When Ta3V8Sn [P3m1] is calculated with DFT-r2SCAN, the states at Fermi level with spin-orbit coupling is 0.90 per eV per atom.
We ran DFT-r2SCAN on La2Pt3AuAs4 [P-4m2] and found that its permittivity at 633 nm (ε1) is 5.2 and its permittivity at 633 nm (ε2) is 14.
When La5PdSe8 [I-4] is calculated with DFT-HSE06, the calculated least direct gap is 1.68 eV.
When HfNF [P4/mmm] is calculated with r2SCAN+rVV10, the magnetic moment is 0.0 μB per atom.
When Be2Hg4TeSe5 [Cm] is calculated with DFT-r2SCAN, the lowest optical phonon at the zone centre (negative if imaginary) is 24.49 cm⁻¹.
We ran rVV10 on Nb2SeS3 [Cm] and found that its volume is 21 Å³ per atom.
We ran DFT-r2SCAN on Co3Al9Si [P6_3/mmc] and found that its resistivity times mean free path along worst axis is 27.0 ×10⁻¹⁶ Ω m².
We ran r2SCAN + SOC on CuScHfSe4 [Imma] (remark: The undoped crystal's own electrons and holes change the coefficient by 10 μV/K or more up to 10¹⁹ per cm³ at 300 K, up to 10²⁰ at 600 K and up to 10²⁰ at 900 K, and the second set's often at heavier doping and lower temperature too. Those values, of which some even have their sign reversed, hang on the gap, and on giving electrons and holes the same relaxation time. r2SCAN usually makes a gap too narrow. HSE06 gives these bands a gap of 0.47 eV) and found that its undoped conductivity over relaxation time (a, 300 K) is 0.67 ×10¹⁸ per Ω m s, its undoped conductivity over relaxation time (a, 600 K) is 2.0 ×10¹⁸ per Ω m s, its undoped conductivity over relaxation time (a, 900 K) is 4.0 ×10¹⁸ per Ω m s, its undoped conductivity over relaxation time (b, 300 K) is 0.78 ×10¹⁸ per Ω m s, its undoped conductivity over relaxation time (b, 600 K) is 2.2 ×10¹⁸ per Ω m s and its undoped conductivity over relaxation time (b, 900 K) is 4.2 ×10¹⁸ per Ω m s.
We ran r2SCAN+rVV10 on K3Dy2TmSe6 [C2/m] and found that its hole mass (along a) is 0.49 m_e, its hole mass (along b) is 0.49 m_e and its hole mass (normal to the ab plane) is 3.0 m_e.
We ran r2SCAN+U+rVV10 shifted to the HSE06 gap on Tl3PbMn2Cl9 [P-3m1] and found that its refractive index at 589 nm (across c) is 2.02 and its refractive index at 589 nm (along c) is 2.05.
When the (210) surface of Bi(TeO3)I [P21/c] (ending in TeO (out of BiTeO2) over half a plane of O, Te, half a plane of I, O, half a plane of O, half a plane of I, half a plane of O, BiO (out of BiTeO2) and Bi, from the bulk band edges) is calculated with DFT-HSE06, the surface electron affinity is 3.1 eV.
When FeNi14As [P4/mmm] is calculated with DFT-r2SCAN, the magnetic moment is 0.8 μB per atom.
We ran DFT-r2SCAN on Ca2YSbO6 [Pc] and found that its vibrational free energy (50 K) is 63 meV/atom, its vibrational free energy (100 K) is 61 meV/atom, its vibrational free energy (200 K) is 52 meV/atom, its vibrational free energy (298 K) is 35 meV/atom, its vibrational free energy (600 K) is -53 meV/atom and its vibrational free energy (1000 K) is -227 meV/atom.
When Hf2Rh2Cu2InAl [P-4m2] is calculated with DFT-r2SCAN, the states at the Fermi level is 0.55 per eV per atom.
We ran DFT-r2SCAN on NaLiScF5 [C2/c] and found that its energy above hull is 26 meV/atom, its cohesive energy is 5.05 eV/atom and its density is 2.69 g/cm³.
We ran DFT-r2SCAN on HgPd3O6 [Cmmm] and found that its calculated least direct gap is 0.37 eV and its calculated band gap with spin-orbit coupling is 0.13 eV.
When BiZnInS4 [Imma] is calculated with r2SCAN + SOC (remark: The undoped crystal's own electrons and holes change the coefficient by 10 μV/K or more up to 10¹⁹ per cm³ at 900 K, and the second set's often at heavier doping and lower temperature too. Those values hang on the gap, and on giving electrons and holes the same relaxation time. r2SCAN usually makes a gap too narrow. HSE06 gives these bands a gap of 1.20 eV), the undoped conductivity over relaxation time (a, 600 K) is 0.0047 ×10¹⁸ per Ω m s, the undoped conductivity over relaxation time (a, 900 K) is 0.11 ×10¹⁸ per Ω m s, the undoped conductivity over relaxation time (b, 600 K) is 0.0038 ×10¹⁸ per Ω m s, the undoped conductivity over relaxation time (b, 900 K) is 0.089 ×10¹⁸ per Ω m s, the undoped conductivity over relaxation time (c, 600 K) is 0.0028 ×10¹⁸ per Ω m s and the undoped conductivity over relaxation time (c, 900 K) is 0.069 ×10¹⁸ per Ω m s.
When α-trilithium nitride ((0001) plane strained biaxially by -2%) is calculated with r2SCAN+D4, the energy relative to the unstrained cell is 4.693 meV/atom and the mean in-plane stress, positive in tension is -3.664 GPa.
When HfZr3O8 [I-42m] ((100) plane strained biaxially by +0.75%) is calculated with HSE06+BSE, the binding energy of the lowest direct exciton is 0.409 eV, the energy of the lowest bright exciton is 5.340 eV, the onset of strong absorption (10 per μm) is 5.202 eV, the reflectance at 589 nm is 15.59 % and the refractive index at 589 nm is 2.305.
We ran DFT-r2SCAN on AlCr2S4 [Fd-3m] and found that its mean Bader charge (Al) is 2.31 e, its mean Bader charge (Cr) is 1.36 e and its mean Bader charge (S) is -1.26 e.
We ran r2SCAN+rVV10 on Cd3BeTe4 [I-42m] and found that its mean on site force constant (Cd) is 79 N/m, its mean on site force constant (Be) is 88 N/m and its mean on site force constant (Te) is 114 N/m.
When W2CSi [Imm2] is calculated with DFT-HSE06, the density of states within about 0.2 eV of the Fermi level is 0.191 states/eV per atom and the mean Fermi velocity is 5.342 10⁵ m/s.
We ran DFT-r2SCAN on Sc3Mg4Pd4 [Immm] and found that its interband ε2 (3 eV) is 7.2 and its interband ε2 (5 eV) is 6.3.
We ran r2SCAN+rVV10 on recoil-free γ-ray resonance absorption by tin-119 in KHgSnBr5 [C2/c] and found that its isomer shift against CaSnO3 or SnO2 (Sn) is 4.21 mm/s, its quadrupole splitting (Sn) is 0.60 mm/s, its field gradient Vzz (Sn) is -7.28 ×10²¹ V/m² and its field gradient's asymmetry (Sn) is 0.09.
We ran DFT-r2SCAN on Y5AgAu4 [P4/mmm] and found that its formation energy is -0.8 eV per atom.
We ran DFT-PBEsol on bismuth incorporated on the aluminum sublattice in fluorite-type platinum dialuminide [Fm-3m] (on 1 of 16 sublattice sites) and found that its density of states within about 0.4 eV of the Fermi level is 0.386 states/eV per atom.
When Co2Pd3 [R-3m] is calculated with DFT-r2SCAN, the colour CIELAB (L*) is 87, the colour CIELAB (a*) is 1, the colour CIELAB (b*) is 5 and the colour CIELAB (C*) is 5.
We ran DFT-r2SCAN on A-type dipraseodymium trioxide [P-3m1] (calculated at 600 K) and found that its frequency below which heat is carried in 100 nm grains (50%) is 85 cm-1 and its frequency below which heat is carried in 100 nm grains (90%) is 355 cm-1.
When lutetium orthotantalate (LuTaO4) [P2/c] (+1.6% strain applied along the [010] axis) is calculated with DFT-PBEsol, the lowest optical phonon at the zone centre (negative if imaginary) is 88.61 cm⁻¹.
When InCrBr2Cl [P4/mmm] is calculated with DFT-HSE06, the calculated gap of one spin is 3.42 eV.
We ran r2SCAN shifted to the HSE06 gap + SOC on bismuthyl nitrate (BiO(NO3)) [Aem2] and found that its refractive index at long wavelengths is 2.08, its electronic permittivity is 4.34, its refractive index at 589 nm is 2.16, its birefringence at long wavelengths is 0.142, its birefringence at 589 nm is 0.162 and its Abbe number is 20.
We ran DD-RSH-CAM on interstitial F in ZnInGaO4 [R3m] (remark: further charges may be stable) and found that its transition level above valence band (+1/0) is 1.76 eV, its transition level below conduction band (+1/0) is 2.71 eV, its transition level above valence band (0/-1) is 2.32 eV and its transition level below conduction band (0/-1) is 2.15 eV.